Task: estimate the BLYP result for AgGaSTe in Cc.
Answer: unit cell volume (Z = 4) 456.0 Å³ and volume per atom 28.50 Å³

Q: What does r2SCAN meta-GGA give for Y$_2$MnFeO$_6$ in P2$_1$/c?
A: The unit cell volume (20 atoms) is 223.8 Å³ and the volume per atom is 11.19 Å³.

Task: estimate the rev-vdW-DF2 result for Sn$_3$Ge$_2$As$_2$Te$_5$ in Cm.
Answer: volume of the unit cell 691.7 Å³ and number of formula units Z 2

Task: estimate the DFT (PBEsol) result for BaSnZr$_2$O$_6$ in Pmm2.
Answer: unit cell volume (10 atoms) 145.1 Å³ and volume per atom 14.51 Å³

Q: What does r2SCAN meta-GGA give for BaAl$_2$ in I4$_1$/amd?
A: The conventional cell volume (12 atoms) is 367.3 Å³.

Task: estimate the SevenNet-0 (machine-learned potential) result for CdRhCl6 in R-3.
Answer: unit cell volume (hexagonal axes, 24 atoms) 579.5 Å³

Task: estimate the r²SCAN+rVV10 result for YCu$_2$Sb$_2$O$_4$Se$_2$ in I4/mmm.
Answer: volume of the conventional unit cell (Z = 2) 346.1 Å³ and volume per atom 15.73 Å³

Task: estimate the r2SCAN meta-GGA result for Pb$_2$Tb$_2$O$_7$ in Fd$\bar{3}$m.
Answer: unit cell volume 1219 Å³ and number of formula units Z 8

Q: What does DFT (PBEsol) give for Cu$_3$Cd$_2$AsO$_6$ in C2/m?
A: The cell volume V is 310.6 Å³, the number of formula units Z is 2 and the volume per atom is 12.94 Å³.

Q: What does r2SCAN meta-GGA give for MoPt2-type VPt$_2$?
A: The unit-cell volume (Z = 2) is 87.30 Å³.

Q: What does DFT (PBE) give for Y2Al3In3N8 in Cmm2?
A: The unit cell volume is 457.4 Å³ and the number of atoms in the cell is 32.

Task: estimate the MACE-MPA-0 (machine-learned potential) result for La$_3$Al$_3$N$_2$O$_6$ in Cm.
Answer: unit cell volume (Z = 2) 430.5 Å³ and volume per atom 15.38 Å³

Q: What does HSE06 hybrid DFT give for Pb$_2$CGe in P6$_3$mc?
A: The volume of the unit cell (Z = 2) is 197.3 Å³.

Q: What does optB88-vdW give for ThTe$_3$ in P2$_1$/m?
A: The unit cell volume is 288.6 Å³ and the number of atoms in the cell is 8.

Q: What does HSE06 hybrid DFT give for Ag$_4$WO$_5$ in Cmcm?
A: The cell volume is 849.6 Å³, the number of atoms in the cell is 40 and the volume per atom is 21.24 Å³.

Q: What does PET-OMat-S (machine-learned potential) give for TaNb$_2$C$_3$ in P2/m?
A: The unit-cell volume is 136.4 Å³ and the number of formula units Z is 2.

Q: What does MS0 give for Sr$_2$Ca$_4$Te$_5$Se in C2/m?
A: The unit cell volume is 806.3 Å³ and the number of atoms in the cell is 24.

Task: estimate the DFT (PBE) result for SrAu$_2$GeS$_4$ in I222.
Answer: conventional cell volume (16 atoms) 409.9 Å³ and volume per atom 25.62 Å³

Task: estimate the r2SCAN meta-GGA result for PdCuAsSeS in Cmc2$_1$.
Answer: cell volume V (Z = 4) 372.6 Å³

Q: What does r²SCAN+rVV10 give for SrCaAg$_2$Bi$_2$ in P2$_1$/m?
A: The unit cell volume is 333.8 Å³ and the number of atoms in the cell is 12.

Q: What does DFT-LDA give for MgV$_4$GaC$_2$ in P$\bar{6}$m2?
A: The volume of the unit cell (Z = 1) is 96.21 Å³ and the volume per atom is 12.03 Å³.

Task: estimate the LAK result for NaBeP in P4/nmm.
Answer: volume of the unit cell 93.12 Å³ and number of atoms in the cell 6

Task: estimate the DFT (PBEsol) result for Ag$_2$Cu in P4/mmm.
Answer: conventional cell volume 89.46 Å³ and number of atoms in the cell 6

Task: estimate the HSE06 hybrid DFT result for MgAgCl$_3$ in P$\bar{3}$1m (remark: doubtful: it relaxed to a cell whose proportions differ from the given one's by over 8%).
Answer: conventional cell volume 253.9 Å³ and number of atoms in the cell 10

Task: estimate the r2SCAN meta-GGA result for CuZn2AlTe4 in I-42m.
Answer: unit cell volume 447.4 Å³ and number of formula units Z 2

Task: estimate the SevenNet-0 (machine-learned potential) result for LaYMg6 in P4/mmm.
Answer: cell volume V (8 atoms) 204.2 Å³

Q: What does SevenNet-0 (machine-learned potential) give for NaSrZnBi in F$\bar{4}$3m?
A: The unit cell volume (16 atoms) is 487.4 Å³.

Q: What does r²SCAN+rVV10 give for InCl$_3$ in C2/m?
A: The conventional cell volume (16 atoms) is 420.8 Å³ and the volume per atom is 26.30 Å³.

Task: estimate the r²SCAN+rVV10 result for Ag2GaBO4 in I-4.
Answer: unit cell volume (Z = 2) 177.8 Å³ and volume per atom 11.11 Å³

Task: estimate the PET-OMat-S (machine-learned potential) result for LiY$_2$AuO$_2$Te$_2$ in P$\bar{4}$m2.
Answer: cell volume V 161.6 Å³, number of atoms in the cell 8 and volume per atom 20.20 Å³

Task: estimate the optB88-vdW result for NaO in P$\bar{6}$m2.
Answer: cell volume 50.77 Å³ and number of atoms in the cell 4

Q: What does MACE-MPA-0 (machine-learned potential) give for cubic antiperovskite Ca$_3$PbO?
A: The volume of the unit cell (Z = 1) is 118.1 Å³ and the volume per atom is 23.62 Å³.